First-principles data

- Na2MgUTe4 in P2/m: r²SCAN+rVV10 net magnetic moment 0.25 μB per atom
- Mg23La6P in Fm-3m, #225: DFT (r2SCAN) rms displacement along one axis at 0 K (La) 0.040 Å, rms displacement along one axis at 0 K (Mg) 0.064 Å, rms displacement along one axis at 0 K (P) 0.054 Å
- Ni16Ti6Si7 G-phase, isolated La solute atom: DFT (r2SCAN) (remark: it replaces Ti; with a chemical potential of -1.59 eV for the replaced atom) heat of solution from its element 0.55 eV
- Bi2CuFr5 in R-3m, #166: r²SCAN+rVV10 energy above hull 28 meV/atom, density 6.99 g/cm³, formation energy with spin-orbit coupling -0.385 eV/atom
- RbF3 in P212121: r²SCAN shifted to the HSE06 gap onset of direct absorption at 1 per μm 4.37 eV, calculated onset above band gap 0.03 eV, onset of direct absorption at 10 per μm 4.47 eV, direct absorption at 589 nm 0.00 per μm, efficiency of an ideal solar cell 0.5 μm thick by direct absorption 0.0 %
- CdPb2S3 in Immm, #71, +3% biaxial strain in the (001) plane: DFT-PBEsol lowest optical phonon at the zone centre (negative if imaginary) -76.62 cm⁻¹
- WGe2 on ZnO(10-10): DFT (r2SCAN) interface energy 1.62 J/m²
- AlAuY in Pnma, #62: hybrid DFT (HSE06) calculated band gap 0.00 eV
- Zn2Ca2Sr3 in C2/m, #12: DFT (r2SCAN) quadrupole coupling size (Zn) 7.35 MHz, highest NQR line (Zn) 2.14 MHz
- Mn2Na2O3 in P43212, #96: r²SCAN+U energy above hull 0.0 meV/atom, density 3.59 g/cm³
- Ho2TbRb3O6 in C2/m, #12: DFT (r2SCAN) hole mass (along a) 1.9 m_e, hole mass (along b) 2.0 m_e, hole mass (normal to the ab plane) 3.6 m_e
- CdLi4 in C2/m, #12: DFT (r2SCAN) volume 18.7 Å³ per atom
- Ti2Ba3O7 in Fmm2, #42, O self-interstitial, in the growth that favours it most: r²SCAN with HSE06 band edges formation energy with Fermi level at valence band top (charge 0) 2.04 eV, formation energy with Fermi level at valence band top (charge -1) 4.62 eV, formation energy with Fermi level at valence band top (charge -2) 6.66 eV
- Zn2Cr3O8 in P63mc: r²SCAN+U field gradient Vzz (Cr) -6.69 ×10²¹ V/m², field gradient's asymmetry (Cr) 0.25, quadrupole coupling size (Cr) 24.3 MHz, highest NQR line (Cr) 12.3 MHz
- V4SrO10 in P-1, #2: r²SCAN+U elastic constant (C44) 44.5 GPa, elastic constant (C55) 33.9 GPa, elastic constant (C66) 56.5 GPa, elastic constant (C14) -1.2 GPa, elastic constant (C15) -9.6 GPa, elastic constant (C16) 1.2 GPa
- Zn11RuLa in C2/m, #12: DFT (r2SCAN) bulk modulus 96 GPa